Calculated properties

## ScCo₂Pb [Fm3̄m]
HSE06 hybrid DFT results
remark: doubtful
volume of the conventional unit cell: 274.2 Å³
number of formula units Z: 4